First-principles data

At the r²SCAN+U level, monoclinic UAg3Br2F6 (space group C2/m) shows a U–F nearest-neighbor distance of 2.08 Å, an Ag–Br nearest-neighbor distance of 2.57 Å and an Ag–F nearest-neighbor distance of 2.60 Å.
According to r2SCAN meta-GGA, orthorhombic Al2CaSr5O8F2 (space group Fmm2) has an energy above the ground-state hull of 9 meV per atom, a cohesive energy of 5.74 eV/atom and a theoretical density of 4.68 g/cm³.
At the r²SCAN+rVV10 level, orthorhombic MnPb2BaSe4 (space group Cmcm) shows an atomic volume of 29.4 A^3/atom.
According to r²SCAN+rVV10, triclinic C22H24CuN6O10 (space group P-1) has a 2p-projected electron count per C site in the occupied bands of 2.5, a mean energy of the filled carbon 2p states measured from the valence band edge of -5.69 eV, a 2p-projected electron count per O site in the occupied bands of 4.8 and a mean energy of the filled oxygen 2p states measured from the valence band edge of -3.81 eV.
At the r2SCAN meta-GGA level, hexagonal InZrPt2 (space group P63/mmc) shows a zirconium electric field gradient (Vzz) of -8.56 ×10²¹ V/m², a Zr-site field-gradient asymmetry parameter of 0.00, a Zr quadrupolar coupling constant CQ (absolute value) of 36.4 MHz, a highest nuclear quadrupole resonance frequency of zirconium of 10.9 MHz, an indium electric field gradient (Vzz) of 21.2 ×10²¹ V/m² and an In-site field-gradient asymmetry parameter of 0.00.
According to HSE06 hybrid DFT, monoclinic CeTl2Cl6 (space group P21/c) has a calculated energy gap of 2.58 eV.
According to r2SCAN meta-GGA, the La 3d core level of LaY3O6 (space group Ia-3) (reference: fcc lanthanum, in space group 225) has an initial-state CLS of -4.36 eV.
At the r2SCAN meta-GGA level, Ba5RhAu2O (space group Cmc21) shows a 5p-projected electron count per Ba site in the occupied bands of 5.9, a band center ε_5p − EF of occupied Ba states of -13.89 eV, a 4d-projected electron count per Rh site in the occupied bands of 9.1, a band center ε_4d − EF of occupied Rh states of -1.68 eV, a 5d-projected electron count per Au site in the occupied bands of 9.9 and a band center ε_5d − EF of occupied Au states of -4.46 eV.
At the HSE06 hybrid DFT level, Cs2MoBr5I (space group I4mm) (on the lattice of Rb2MoBr5I) shows a maximum atom-resolved spin moment of 1.750 Bohr magnetons.
At the r2SCAN meta-GGA level, tetragonal Au6Cs5 (space group P4/mmm) shows a compression modulus of 21 GPa.
At the DFT-LDA level, monoclinic AgSbS16F6 (space group C2/c) (at 2 GPa) shows a hole effective mass (harmonic mean over directions) of 2.143 mₑ.
According to HSE06 + spin-orbit coupling, electron transport in monoclinic Ba2GeO4 (space group P21/c) has a thermoelectric power (TEP) at 900 K with doping of 1e+18 per cubic centimetre of -518 μV K⁻¹, a thermoelectric power (TEP) at 900 K with doping of 1e+19 per cubic centimetre of -322 μV K⁻¹ and a thermoelectric power (TEP) at 900 K with doping of 1e+20 per cubic centimetre of -144 μV K⁻¹.
According to r2SCAN meta-GGA, tetragonal ZnCdS2 (space group I-42d) (at 300 K) has a phonon frequency below which 50% of the heat is carried for a grain size of 100 nm of 50 cm⁻¹ and a phonon frequency below which 90% of the heat is carried for a grain size of 100 nm of 121 cm⁻¹.
According to r2SCAN meta-GGA, cubic MgLa3 (space group Pm-3m) has a 5d-projected electron count per La site in the occupied bands of 2.5, a band center ε_5d − EF of occupied La states of -0.83 eV, a 4f-projected electron count per La site in the occupied bands of 0.1 and a band center ε_4f − EF of occupied La states of -0.57 eV.
At the GGA-PBEsol level, orthorhombic CoLa2O4 (space group Cmce) (no spin) shows a length of lattice vector a of 5.386 Å, a cell parameter along the b axis of 12.23 Å, a lattice constant c of 5.386 Å, a theoretical density of 7.506 g/cm³ and an average nearest-neighbor distance of 2.087 Å. When CoLa2O4 (distorted K2NiF4 type, Cmce) is measured, a = 3.896, c = 12.66 Å (pseudo-tetragonal cell, on the paper's own axes).
At the r2SCAN meta-GGA level, tetragonal Nb2Ta5Ti (space group I4/mmm) shows a wavelength of the reflectance dip of 550 nm and a reflectance at the dip minimum of 39 %.